Computed values

| formula | symmetry | system | method | result |
|---|---|---|---|---|
| tetragonal NbCu2 | I4/mmm, No. 139 | with the lattice vectors of NbPt2 | PET-OMat-S (machine-learned potential) | lowest zone-centre optic mode frequency (negative when imaginary) 127.7 1/cm |
| Ca2NiAl4Sn2 | I4/mmm | - | DFT-r2SCAN | Ni 3d electron count per atom (filled states) 8.9; barycentre of the filled part of the Ni 3d band referenced to the Fermi energy -2.71 eV; Al 3p electron count per atom (filled states) 2.2; barycentre of the filled part of the Al 3p band referenced to the Fermi energy -4.00 eV; Sn 5s electron count per atom (filled states) 1.5; barycentre of the filled part of the Sn 5s band referenced to the Fermi energy -7.68 eV |
| Sr3Pd7Pt2 | R-3m | - | DFT-r2SCAN | imaginary part of the interband dielectric function at 0.5 eV 41; imaginary part of the interband dielectric function at 0.75 eV 38; imaginary part of the interband dielectric function at 1 eV 41; imaginary part of the interband dielectric function at 1.25 eV 40; imaginary part of the interband dielectric function at 1.5 eV 26; imaginary part of the interband dielectric function at 2 eV 21 |
| BaZn2(BO3)2 | P212121 | electrons | r2SCAN + SOC | maximum S²σ/τ at room temperature 2.9 ×10¹⁰ W/(m K² s); maximum S²σ/τ at 600 K 8.0 ×10¹⁰ W/(m K² s); maximum S²σ/τ at 900 K 14 ×10¹⁰ W/(m K² s) |